According to r2SCAN meta-GGA, V2H (I41/amd) has a unit cell volume of 227.9 Å³, a number of formula units Z of 8 and a volume per atom of 9.494 Å³.

At the r2SCAN meta-GGA level, CaLa2PdIn3Ge2 (Amm2) shows a cell volume (18 atoms) of 440.6 Å³ and a volume per atom of 24.48 Å³.

According to r2SCAN meta-GGA, LiGdSi<sub>2</sub>N<sub>4</sub> (No. 7) has a unit cell volume (16 atoms) of 183.8 Å³.

At the r2SCAN meta-GGA level, Sr<sub>2</sub>Rh<sub>2</sub>Cd (No. 71) shows a volume of the unit cell of 240.2 Å³ and a number of formula units Z of 2.

At the r2SCAN meta-GGA level, Fe2GaIrO6 (R3) shows a unit-cell volume (hexagonal axes, 30 atoms) of 305.4 Å³.

According to r2SCAN+D3(BJ), MgTe (No. 166) has a cell volume (hexagonal axes) of 394.4 Å³ and a number of formula units Z of 6.

According to PET-OMat-S (machine-learned potential), PbSnSbBi (No. 160) has a cell volume V (hexagonal axes, Z = 3) of 440.8 Å³.

According to RPBE, LiGaO<sub>2</sub> (No. 92) has a unit cell volume (16 atoms) of 195.7 Å³.

At the r2SCAN+rVV10 level, K<sub>2</sub>Sb<sub>4</sub>S<sub>7</sub> (No. 15) shows a unit cell volume of 1399 Å³, a number of formula units Z of 4 and a volume per atom of 26.91 Å³.

According to r2SCAN meta-GGA, CuTiF<sub>6</sub> (No. 15) has a unit-cell volume of 387.5 Å³ and a number of atoms in the cell of 32.

At the DFT (PBE) level, HfTa (No. 141) shows a cell volume V of 319.4 Å³ and a number of formula units Z of 8.

At the DFT (PBE) level, TaIrBe (Pnma) shows a unit cell volume (12 atoms) of 162.0 Å³.

At the DFT (PBEsol) level, Y<sub>2</sub>Cu<sub>2</sub>Sn<sub>2</sub>Se<sub>5</sub>S (No. 1) shows a conventional cell volume of 270.2 Å³, a number of atoms in the cell of 12 and a volume per atom of 22.52 Å³.

At the HSE06+D3 level, CaHgO<sub>2</sub> (No. 166) shows a cell volume V (hexagonal axes) of 201.4 Å³ and a number of formula units Z of 3.

According to r2SCAN meta-GGA, ZnO (No. 186) has a unit cell volume of 94.40 Å³ and a number of atoms in the cell of 8.

At the DFT (PBEsol) level, MnO2 (Pnnm) shows a cell volume (6 atoms) of 54.15 Å³ and a volume per atom of 9.025 Å³.

According to PET-OMAD-S (machine-learned potential), L12 ScAl<sub>3</sub> has a unit cell volume of 67.45 Å³ and a number of atoms in the cell of 4.

At the HISS+SOC level, Ta<sub>4</sub>SiC<sub>2</sub>As (No. 187) shows a cell volume V of 109.7 Å³ and a number of atoms in the cell of 8.

According to DFT-LDA, NdTe<sub>2</sub> (No. 129) has a conventional cell volume of 173.6 Å³ and a number of formula units Z of 2.

At the AM05 level, WMnFeGa (No. 111) shows a conventional cell volume of 194.5 Å³, a number of formula units Z of 4 and a volume per atom of 12.16 Å³.

At the r2SCAN+rVV10 level, KGeClF<sub>2</sub> (No. 11) shows a unit cell volume of 211.1 Å³ and a number of atoms in the cell of 10.

According to r2SCAN+rVV10, β-Ag<sub>3</sub>VO<sub>4</sub> has a unit cell volume (Z = 2) of 238.6 Å³.

At the r2SCAN+rVV10 level, CsSi<sub>2</sub>O<sub>3</sub>N (No. 182) shows a unit cell volume of 215.6 Å³ and a number of atoms in the cell of 14.

According to r2SCAN meta-GGA, SnPbTe<sub>2</sub> (No. 123) has a unit cell volume of 134.0 Å³, a number of formula units Z of 1 and a volume per atom of 33.50 Å³.